Simulation summary

Q: What does r²SCAN+rVV10 give for Ba2Ag5LaSe5S (Cm)?
A: The volume of the conventional unit cell is 716.2 Å³ and the number of formula units Z is 2.